Simulation summary

r²SCAN+rVV10 run on CuCl in I-4 finished: heat of formation = -0.5 eV per atom [measured: CuCl (F-43m): formation enthalpy = -32.5 kcal/mol (298 K)]
DFT-LDA run on RhCuTi2 in P4/mmm, #123 finished: density of states N(E) averaged over approximately EF ± 0.2 eV = 1.179 states/eV per atom, mean magnitude of the group velocity on the Fermi surface = 2.031 10⁵ m/s
r²SCAN run on MgFeVO5 in C2/c, #15 finished: density ρ = 3.64 g/cc, formation energy ΔEcp relative to the most competing phases = 58 meV atom⁻¹, atomization energy per atom = 5.54 eV per atom
GGA-PBEsol run on KBiS2 in R-3m (remark: doubtful) finished: harmonic mean of the directional hole effective masses = 1.649 m_e
r²SCAN run on TiWN in P3m1, #156 finished: density of states N(E) averaged over approximately EF ± 0.2 eV = 0.417 states/eV per atom, mean magnitude of the group velocity on the Fermi surface = 5.411 10⁵ m/s, GH = 139.9 GPa, Young's modulus (Voigt–Reuss–Hill average) = 359.0 GPa, C11 = 487.3 GPa, C12 = 130.6 GPa
r²SCAN run on Ba2TaO3N in Pnma, #62 finished: density ρ = 6.34 g/cc, formation energy ΔEcp relative to the most competing phases = 97 meV atom⁻¹, atomization energy per atom = 6.27 eV per atom
r²SCAN run on Na2LiAlF6 in Pna21, #33 finished: ε_inf = 1.84
r²SCAN run on BaThN2 in P63/mmc, #194 finished: density ρ = 8.40 g/cc, formation energy ΔEcp relative to the most competing phases = -100 meV atom⁻¹, atomization energy per atom = 5.81 eV per atom